crystal & space group & system & method & result \\
\hline
Ti₃Ru₂Ir₃CuGe & R3m & element: Ge & a learned potential, harmonic, on a structure that the potential relaxed and DFT didn't & wavenumber of the lowest-lying q = 0 optical phonon computed with an ML potential (negative for an unstable mode) 93 cm⁻¹; highest Γ-point phonon frequency without LO-TO splitting (machine-learning potential) 315 cm⁻¹; phonon ω_min over cell-doubling q (ML potential, < 0 if imaginary) 50 cm⁻¹; imaginary soft-mode frequency from an ML potential (most negative value, 0 if none) 0 cm⁻¹; maximum phonon frequency (machine-learning potential) 356 cm⁻¹; average phonon frequency from a machine-learning interatomic potential 197 cm⁻¹ \\
Nd2O2(O2) & C2/m & - & a learned potential, harmonic, on a structure that the potential relaxed and DFT didn't & wavenumber of the lowest-lying q = 0 optical phonon computed with an ML potential (negative for an unstable mode) 108 cm⁻¹; highest Γ-point phonon frequency without LO-TO splitting (machine-learning potential) 849 cm⁻¹; phonon ω_min over cell-doubling q (ML potential, < 0 if imaginary) 59 cm⁻¹; imaginary soft-mode frequency from an ML potential (most negative value, 0 if none) 0 cm⁻¹; maximum phonon frequency (machine-learning potential) 852 cm⁻¹; average phonon frequency from a machine-learning interatomic potential 308 cm⁻¹ \\
ZnRh₂SiS₆ & Imma & - & PET-MAD, harmonic, on a structure that the potential relaxed and DFT didn't & wavenumber of the lowest-lying q = 0 optical phonon computed with an ML potential (negative for an unstable mode) 80 cm⁻¹; highest Γ-point phonon frequency without LO-TO splitting (machine-learning potential) 423 cm⁻¹; phonon ω_min over cell-doubling q (ML potential, < 0 if imaginary) 41 cm⁻¹; imaginary soft-mode frequency from an ML potential (most negative value, 0 if none) 0 cm⁻¹; maximum phonon frequency (machine-learning potential) 426 cm⁻¹; average phonon frequency from a machine-learning interatomic potential 252 cm⁻¹ \\
Ag₂PtMoTe₆ & P3 & - & PET-MAD, harmonic, on a structure that the potential relaxed and DFT didn't & wavenumber of the lowest-lying q = 0 optical phonon computed with an ML potential (negative for an unstable mode) 1 cm⁻¹; highest Γ-point phonon frequency without LO-TO splitting (machine-learning potential) 286 cm⁻¹; phonon ω_min over cell-doubling q (ML potential, < 0 if imaginary) -1 cm⁻¹; maximum phonon frequency (machine-learning potential) 286 cm⁻¹ \\